crystal & space group & case & measured & theory & remark & result \\
\hline
FrCoBr3 & P63/mmc & - & - & HSE06 hybrid DFT & - & maximum absolute site-projected moment within Co spheres 2.68 μ_B \\
Sr$_{8}$Sb$_{4}$OF$_{2}$ & I4/mmm, tetragonal & - & - & r²SCAN+rVV10 & - & average partial charge on strontium by Bader partitioning 1.45 e; average partial charge on antimony by Bader partitioning -2.05 e; average partial charge on oxygen by Bader partitioning -1.54 e; average partial charge on fluorine by Bader partitioning -0.91 e \\
Hf3FeIr2 & P4/mmm & -2.4% biaxial strain in the (001) plane & - & DFT-LDA & - & spin polarization near the Fermi level 13.13 %; highest spin magnetic moment among all atomic sites 0.774 μ_B \\
C$_{8}$H$_{9}$N$_{3}$S & P2$_{1}$, monoclinic & - & - & HSE06 hybrid DFT & - & calculated smallest direct band-gap energy E$_{g}$,dir 4.47 eV; calculated band gap including spin-orbit coupling 4.43 eV \\
K3Dy2ErO6 & C2/m & - & - & r²SCAN shifted to the HSE06 gap & - & long-wavelength refractive index 1.80; optical permittivity ε$_{opt}$ 3.26; refractive index at 589 nm 1.83; long-wavelength refractive-index anisotropy 0.071; Δn at 589 nm 0.076; ν$_{d}$ 43 \\
Bi$_{5}$CuS$_{8}$ & C2, monoclinic & valence-band holes & - & r²SCAN + spin-orbit coupling & The undoped crystal's own electrons and holes change the coefficient by 10 μV/K or more up to 10²⁰ per cm³ at 300 K, up to 10²⁰ at 600 K and up to 10²¹ at 900 K, and the second set's often at heavier doping and lower temperature too. Those values, of which some even have their sign reversed, hang on the overlap, and on giving electrons and holes the same relaxation time. r2SCAN can close a real gap. HSE06 gives these bands a gap of 0.32 eV & maximum PF/τ at 300 K 6.9 ×10¹⁰ W/(m K² s); maximum PF/τ at 600 K 14 ×10¹⁰ W/(m K² s); maximum PF/τ at 900 K 15 ×10¹⁰ W/(m K² s) \\
Sc2Ni4Zn5 & Fmmm & - & - & r2SCAN meta-GGA & - & imaginary part of the interband dielectric function at 0.5 eV 80; imaginary part of the interband dielectric function at 0.75 eV 43; imaginary part of the interband dielectric function at 1 eV 31; imaginary part of the interband dielectric function at 1.25 eV 25; imaginary part of the interband dielectric function at 1.5 eV 20; imaginary part of the interband dielectric function at 2 eV 17 \\
Cl & Cmce, orthorhombic & - & - & r²SCAN + spin-orbit coupling & - & r2SCAN band gap with spin-orbit coupling 2.57 eV \\
TeO2 & Fdd2 & (010) surface, 10.6 Å film & - & PBEsol+D3(BJ) & doubtful: it includes the strain energy of another functional's geometry & surface energy per unit area 0.87 J m⁻² \\
KZnB3O6 & No. 2 & - & - & r2SCAN meta-GGA & - & highest phonon frequency ω$_{max}$ 1530 cm^-1; highest LO phonon frequency at Γ 1530 cm^-1; phonon band centre 571 cm^-1; Debye temperature from the mean phonon frequency 1096 K; widest gap in the phonon density of states 82 cm^-1; phonon zero-point energy E$_{ZP}$ 106.2 meV atom⁻¹ \\
L12 MnPt$_{3}$ & - & - & saturation moment per atom = 1.03 μB (Cu3Au type, 77 K) & revTPSS & - & magnetic moment per atom 1.07 μB/atom \\
neptunite (K$_{0.5}$NaLi$_{0.5}$FeTiSi$_{4}$O$_{12}$) & - & - & - & r²SCAN+U & - & Si 3p orbital occupancy per atom 0.9; VBM-referenced center of mass of the occupied Si 3p partial DOS -6.95 eV; O 2p orbital occupancy per atom 5.1; VBM-referenced center of mass of the occupied O 2p partial DOS -5.00 eV \\
Rb$_{3}$Hg$_{2}$F$_{9}$ & P$\bar{3}$m1, trigonal & - & - & r²SCAN shifted to the HSE06 gap & - & n(E ⊥ c) at 589 nm 0.39; n$_{c}$(589 nm) 0.55 \\
Cs2AmF8 & I4/mmm & - & - & r²SCAN shifted to the HSE06 gap & - & long-wavelength refractive index 1.61; optical permittivity ε$_{opt}$ 2.59; refractive index at 589 nm 1.71; long-wavelength refractive-index anisotropy 0.010; Δn at 589 nm 0.023; threshold energy for direct absorption of 1 per micrometer 2.65 eV \\
CsRb$_{2}$TcO$_{4}$ & I$\bar{4}$2m, tetragonal & - & - & MACE-MPA-0 (machine-learned potential) & - & bulk modulus B 23 GPa \\
CsCl-type ZrZn & - & - & - & r²SCAN + spin-orbit coupling & The undoped crystal's own electrons and holes change the coefficient by 10 μV/K or more up to 10²¹ per cm³ at 300 K, up to 10²¹ at 600 K and up to 10²¹ at 900 K, and the second set's often at heavier doping and lower temperature too. Those values hang on the overlap, and on giving electrons and holes the same relaxation time. HSE06 gives these bands no gap & undoped Seebeck coefficient at 300 K 19 μV/K; undoped Seebeck coefficient at 600 K 14 μV/K; undoped Seebeck coefficient at 900 K 5 μV/K \\